Computed values

| crystal | space group | functional | volume [Å³/atom] |
|---|---|---|---|
| magnesium ruthenium phosphide (MgRuP) | P-62m, #189 | r2SCAN | 14.1 |